| compound | space group | method | result |
|---|---|---|---|
| La$_2$Ir$_3$Al$_9$ intermetallic | #15 | r²SCAN | La 5d PDOS per atom integrated over occupied states 2.6; occupied La 5d band center relative to the Fermi level -2.40 eV; La 4f PDOS per atom integrated over occupied states 0.2; occupied La 4f band center relative to the Fermi level -1.77 eV; Ir 5d PDOS per atom integrated over occupied states 8.1; occupied Ir 5d band center relative to the Fermi level -2.95 eV |
| sodium silver protactinium sulfide Na$_2$AgPaS$_4$ | #10 | r²SCAN | electron effective mass along the b axis 4.0 m0; effective electron mass m*$_e$ (∥ [101]) 10 m0 |
| LaCuAl$_3$ intermetallic | #107 | HSE | density of states within about 0.2 eV of the Fermi energy 0.223 states/eV per atom |
| Ga$_2$NP | #25 | r²SCAN | lowest zone-center optical phonon frequency (negative if imaginary) 85.14 1/cm |